Q: What does r2SCAN+rVV10 with HSE06 band edges give for trigonal Te (10-10)/orthorhombic Ba2PdF6 (100)?
A: The band offset VBM(Te) − VBM(Ba2PdF6) is 2.85 eV and the band offset CBM(Te) − CBM(Ba2PdF6) is -0.764 eV.

Q: What does r2SCAN give for Al2SrP2 (space group P6_3/mmc, #194)?
A: The a is 3.900 Å, the cell parameter along the c axis is 17.29 Å, the D_calc is 2.969 g/cm3 and the average nearest-neighbor distance is 2.570 Å.

Q: What does HSE06 give for BaHfSe2S (space group P4/mmm)?
A: The calculated electronic band gap is 1.03 eV.

Task: estimate the r2SCAN result for scandium monosulfide (space group P6_3/mmc, #194).
Answer: Vzz at the Sc nucleus -2.96 ×10²¹ V/m², EFG asymmetry parameter η at the Sc site 0.00, abs(CQ) for Sc 15.8 MHz, highest ν_NQR(Sc) 3.38 MHz, Vzz at the S nucleus 1.79 ×10²¹ V/m² and EFG asymmetry parameter η at the S site 0.00